DFT results

| crystal | theory | remark | result |
|---|---|---|---|
| Ta$_{5}$Si$_{3}$(101)/SrAg$_{5}$(0001) junction, fit 2 | r2SCAN+rVV10 | - | W$_{sep}$ 2.62 J/m2; shortest interfacial contact distance 2.62 Å; Φ(Ta$_{5}$Si$_{3}$) − Φ(SrAg$_{5}$) -0.315 eV |
| Pt(110)/PbCl$_{2}$(001) junction, fit 2 | r2SCAN+rVV10 | this method failed a lab check: work of separation | W$_{sep}$ 1.09 J/m2 |
| hexagonal NbN(10$\bar{1}$0)/Zn$_{3}$Mo$_{2}$O$_{9}$(001) junction | r2SCAN+rVV10 | this method failed a lab check: work of separation | W$_{sep}$ 0.904 J/m2 |
| SnS$_{2}$(0001)/Tm$_{2}$O$_{2}$S(0001) junction, fit 2 | r2SCAN+rVV10 | - | W$_{sep}$ 0.300 J/m2; shortest interfacial contact distance 3.04 Å; interfacial dipole shift -0.0144 eV |
| Pm-3m LaAlO3(110) on P42/mnm MgF2(110) | r2SCAN+rVV10 | - | W$_{sep}$ 1.26 J/m2; shortest interfacial contact distance 1.83 Å; interfacial dipole shift -0.84 eV |
| R-3c AlF3(01-12) on P63/mmc InSe(0001) | r2SCAN+rVV10 | - | W$_{sep}$ 0.193 J/m2; shortest interfacial contact distance 3.00 Å; interfacial dipole shift 0.176 eV |
| BaTiSi$_{3}$O$_{9}$(11$\bar{2}$0)/Ba$_{2}$CaWO$_{6}$(101) junction | r2SCAN+rVV10 | - | W$_{sep}$ 1.13 J/m2; shortest interfacial contact distance 1.64 Å; interfacial dipole shift 3.09 eV |
| R-3m NaYS2(10-11) on I4/mmm Bi2O2Se(101) | r2SCAN+rVV10 | - | W$_{sep}$ 0.55 J/m2; shortest interfacial contact distance 2.26 Å; interfacial dipole shift -0.18 eV |
| Ag(110)/BaPdS$_{2}$(110) junction | r2SCAN+rVV10 | this method failed a lab check: work of separation | W$_{sep}$ 0.719 J/m2 |
| Si(100)/BeO(10$\bar{1}$0) junction | r2SCAN+rVV10 | - | W$_{sep}$ 1.01 J/m2; shortest interfacial contact distance 1.83 Å; interfacial dipole shift 1.50 eV |
| TmAu(110)/As$_{2}$Se$_{3}$(010) junction | r2SCAN+rVV10 | this method failed a lab check: work of separation | W$_{sep}$ 1.74 J/m2 |
| Pb(111) on TiN(110) (rock salt structure) | r2SCAN+rVV10 | - | W$_{sep}$ 1.65 J/m2; work of adhesion (capped at twice the metal surface energy) 0.931 J/m2; θ$_{c}$ 0 degrees; vertical distance across the interface 2.44 Å |